DFT results

r²SCAN predicts that chalcopyrite GaCuTe2 has a Grüneisen γ(300 K) of 1.078, a molar heat capacity at constant pressure and 300 K of 96.84 J/(mol K) and an entropy at 298.15 K of 160.56 J/(mol K). PBEsol predicts that zinc-blende CdSe in #216 has a Grüneisen γ(300 K) of 0.437, a molar heat capacity at constant pressure and 300 K of 48.20 J/(mol K) and an entropy at 298.15 K of 86.24 J/(mol K). In the lab, CdSe (P63mc) shows a heat capacity of 48.46 J/(mol K). In the lab, CdSe (α, P63mc) shows a standard entropy of 84.1 J/(mol K) (298.15 K, second-law evaluation of vapour pressures, Knudsen torsion effusion). LDA predicts that B3 AlAs (external pressure of 6 GPa) has a Grüneisen γ(300 K) of 0.219, a molar heat capacity at constant pressure and 300 K of 43.08 J/(mol K) and an entropy at 298.15 K of 53.54 J/(mol K). In experiments on AlAs (F-43m) at ambient pressure, the Grüneisen parameter is 0.66 (high-temperature value, thermal expansion). In experiments on AlAs (cubic, F-43m) at ambient pressure, the standard entropy is 60.2 J/(mol K) (298 K). In experiments on AlAs (zincblende, F-43m) at ambient pressure, the heat capacity is 45.8 J/(mol K) (single crystal).